Computed values

Q: What does GGA-PBE give for Ba3Gd2P4S16 in Pbcn?
A: The unit cell volume (100 atoms) is 2611 Å³.

Task: estimate the r²SCAN+U result for Sr7Mn7O20 in P2/m.
Answer: unit cell volume 390.3 Å³, number of formula units Z 1 and volume per atom 11.48 Å³

Q: What does GGA-PBEsol give for TiWO5 in Pmn21?
A: The unit cell volume is 182.9 Å³, the number of atoms in the cell is 14 and the volume per atom is 13.07 Å³.

Q: What does r²SCAN give for Sr2Zn3As2O2 in I4/mmm?
A: The unit cell volume (18 atoms) is 316.1 Å³ and the volume per atom is 17.56 Å³.